DFT results

At the r²SCAN level, RbSiH3 (silyl rubidium) (P21/m, #11) shows a vibrational free energy (50 K) of 127 meV/atom, a vibrational free energy (100 K) of 124 meV/atom, a vibrational free energy (200 K) of 110 meV/atom, a vibrational free energy (298 K) of 90 meV/atom, a vibrational free energy (600 K) of 1 meV/atom and a vibrational free energy (1000 K) of -163 meV/atom.
According to r²SCAN, Mg14CdZnO16 (Pmmm, #47) has a vibrational free energy (50 K) of 69 meV/atom, a vibrational free energy (100 K) of 69 meV/atom, a vibrational free energy (200 K) of 64 meV/atom, a vibrational free energy (298 K) of 51 meV/atom, a vibrational free energy (600 K) of -22 meV/atom and a vibrational free energy (1000 K) of -175 meV/atom.
According to r²SCAN, silinaite (NaLiSi2O5·2H2O) has a vibrational free energy (50 K) of 147 meV/atom, a vibrational free energy (100 K) of 146 meV/atom, a vibrational free energy (200 K) of 140 meV/atom, a vibrational free energy (298 K) of 128 meV/atom, a vibrational free energy (600 K) of 63 meV/atom and a vibrational free energy (1000 K) of -68 meV/atom.
According to r²SCAN, In6AsO12 (R-3, #148) has a vibrational free energy (50 K) of 60 meV/atom, a vibrational free energy (100 K) of 58 meV/atom, a vibrational free energy (200 K) of 48 meV/atom, a vibrational free energy (298 K) of 29 meV/atom, a vibrational free energy (600 K) of -65 meV/atom and a vibrational free energy (1000 K) of -245 meV/atom.
At the r²SCAN+rVV10 level, zinc-blende InSb (F-43m) shows a vibrational free energy (50 K) of 20 meV/atom, a vibrational free energy (100 K) of 13 meV/atom, a vibrational free energy (200 K) of -15 meV/atom, a vibrational free energy (298 K) of -55 meV/atom, a vibrational free energy (600 K) of -222 meV/atom and a vibrational free energy (1000 K) of -503 meV/atom.
At the r²SCAN level, ZnSiP (C2/m, #12) shows a vibrational free energy (50 K) of 47 meV/atom, a vibrational free energy (100 K) of 44 meV/atom, a vibrational free energy (200 K) of 30 meV/atom, a vibrational free energy (298 K) of 6 meV/atom, a vibrational free energy (600 K) of -105 meV/atom and a vibrational free energy (1000 K) of -310 meV/atom.
According to r²SCAN+U, BiMnIrO6 (P42nm, #102) has a vibrational free energy (50 K) of 61 meV/atom, a vibrational free energy (100 K) of 59 meV/atom, a vibrational free energy (200 K) of 49 meV/atom, a vibrational free energy (298 K) of 31 meV/atom, a vibrational free energy (600 K) of -61 meV/atom and a vibrational free energy (1000 K) of -239 meV/atom.
At the r²SCAN+U level, BaV6O11 (Cmcm, #63) shows a vibrational free energy (50 K) of 67 meV/atom, a vibrational free energy (100 K) of 66 meV/atom, a vibrational free energy (200 K) of 59 meV/atom, a vibrational free energy (298 K) of 44 meV/atom, a vibrational free energy (600 K) of -36 meV/atom and a vibrational free energy (1000 K) of -198 meV/atom.
At the r²SCAN level, Bi2GeO5 (Cm, #8) shows a vibrational free energy (50 K) of 59 meV/atom, a vibrational free energy (100 K) of 56 meV/atom, a vibrational free energy (200 K) of 41 meV/atom, a vibrational free energy (298 K) of 19 meV/atom, a vibrational free energy (600 K) of -87 meV/atom and a vibrational free energy (1000 K) of -283 meV/atom.
At the r²SCAN level, Ba3InRuIrO9 (P63mc, #186) shows a vibrational free energy (50 K) of 53 meV/atom, a vibrational free energy (100 K) of 50 meV/atom, a vibrational free energy (200 K) of 36 meV/atom, a vibrational free energy (298 K) of 14 meV/atom, a vibrational free energy (600 K) of -93 meV/atom and a vibrational free energy (1000 K) of -291 meV/atom.
At the r²SCAN+U level, Ba4NiSbO8 (Cmmm, #65) shows a vibrational free energy (50 K) of 50 meV/atom, a vibrational free energy (100 K) of 48 meV/atom, a vibrational free energy (200 K) of 35 meV/atom, a vibrational free energy (298 K) of 13 meV/atom, a vibrational free energy (600 K) of -93 meV/atom and a vibrational free energy (1000 K) of -291 meV/atom.
According to r²SCAN+U, KCr3(SO4)2(OH)6 (R-3m) has a vibrational free energy (50 K) of 140 meV/atom, a vibrational free energy (100 K) of 139 meV/atom, a vibrational free energy (200 K) of 133 meV/atom, a vibrational free energy (298 K) of 122 meV/atom, a vibrational free energy (600 K) of 59 meV/atom and a vibrational free energy (1000 K) of -71 meV/atom.
At the r²SCAN level, ScSeS (C2/m) shows a vibrational free energy (50 K) of 35 meV/atom, a vibrational free energy (100 K) of 32 meV/atom, a vibrational free energy (200 K) of 15 meV/atom, a vibrational free energy (298 K) of -13 meV/atom, a vibrational free energy (600 K) of -139 meV/atom and a vibrational free energy (1000 K) of -365 meV/atom.
At the r²SCAN level, Na3TaF8 (sodium octafluorotantalate) (C2/c, #15) shows a vibrational free energy (50 K) of 51 meV/atom, a vibrational free energy (100 K) of 49 meV/atom, a vibrational free energy (200 K) of 36 meV/atom, a vibrational free energy (298 K) of 15 meV/atom, a vibrational free energy (600 K) of -89 meV/atom and a vibrational free energy (1000 K) of -284 meV/atom.
At the r²SCAN+rVV10 level, CuCr2Te4 (Fd-3m) shows a vibrational free energy (50 K) of 26 meV/atom, a vibrational free energy (100 K) of 21 meV/atom, a vibrational free energy (200 K) of -1 meV/atom, a vibrational free energy (298 K) of -35 meV/atom, a vibrational free energy (600 K) of -181 meV/atom and a vibrational free energy (1000 K) of -435 meV/atom.
At the r²SCAN level, K2PbO3 (potassium metaplumbate) (Cmc21, #36) shows a vibrational free energy (50 K) of 43 meV/atom, a vibrational free energy (100 K) of 39 meV/atom, a vibrational free energy (200 K) of 22 meV/atom, a vibrational free energy (298 K) of -5 meV/atom, a vibrational free energy (600 K) of -126 meV/atom and a vibrational free energy (1000 K) of -346 meV/atom.
According to r²SCAN, USi3 (Pm-3m) has a vibrational free energy (50 K) of 41 meV/atom, a vibrational free energy (100 K) of 38 meV/atom, a vibrational free energy (200 K) of 24 meV/atom, a vibrational free energy (298 K) of 0.0 meV/atom, a vibrational free energy (600 K) of -114 meV/atom and a vibrational free energy (1000 K) of -324 meV/atom.
At the r²SCAN level, epsilon-Cu3Sb (Pmmn) shows a vibrational free energy (50 K) of 21 meV/atom, a vibrational free energy (100 K) of 15 meV/atom, a vibrational free energy (200 K) of -10 meV/atom, a vibrational free energy (298 K) of -48 meV/atom, a vibrational free energy (600 K) of -207 meV/atom and a vibrational free energy (1000 K) of -477 meV/atom.